DFT results

compound  space group  case  theory  remark  result
Ba4Cu3SnO9  Pm-3n  -  r2SCAN+U  -  first-neighbor distance r(Cu–O) 1.92 angstrom; first-neighbor distance r(Sn–O) 2.07 angstrom; first-neighbor distance r(Ba–O) 2.82 angstrom
LiBa$_{4}$GaSb$_{4}$  P2$_{1}$, monoclinic  -  HSE06 with spin-orbit coupling  -  computed bandgap energy 0.81 eV
Ba$_{3}$MnSb$_{2}$O$_{9}$  P-3m1, trigonal  at 300 K  r2SCAN+U  -  κ$_{L}$ along a in a single 100 nm grain 3.4 W/mK; intragrain lattice thermal conductivity along b for a grain size of 100 nm 3.4 W/mK; grain-interior phonon thermal conductivity parallel to c at 100 nm grain size 2.8 W/mK
AlGeI  Cmcm, orthorhombic  -  r2SCAN+rVV10  -  valence band DOS mass 0.76 mₑ; N$_{v}$ at 300 K 1.7e+19 per cm³; energy spacing of the two uppermost valence bands 1.11 eV
Al$_{2}$CS  P-4m2, tetragonal  B$_{C}$, in the growth that favours it most  r2SCAN with HSE06 band edges  further charges may be stable  formation energy for E$_{F}$ in the middle of the band gap 1.78 eV
Ca$_{3}$Fe$_{3}$(AsO$_{4}$)$_{4}$  P2$_{1}$/c, monoclinic  -  r2SCAN+U shifted to the HSE06 gap  -  refractive index in the long-wavelength limit 1.77; high-frequency dielectric constant ε$_{∞}$ 3.14; real refractive index (589 nm) 1.80; birefringence Δn at long wavelengths 0.020; birefringence at 589 nm 0.022; V-number 38
TiPdGe  P-62m, hexagonal  neutral V$_{Ti}$, Ti-rich  r2SCAN  -  energy of formation 2.58 eV
HfTi$_{2}$Si$_{2}$  P4/mbm, tetragonal  -  r2SCAN  -  per-atom electron population of the occupied Hf(5d) states 3.2; hafnium 5d band centre (filled states only, Fermi level at zero) -1.77 eV; per-atom electron population of the occupied Ti(3d) states 3.0; titanium 3d band centre (filled states only, Fermi level at zero) -1.60 eV; per-atom electron population of the occupied Si(3p) states 3.0; silicon 3p band centre (filled states only, Fermi level at zero) -3.30 eV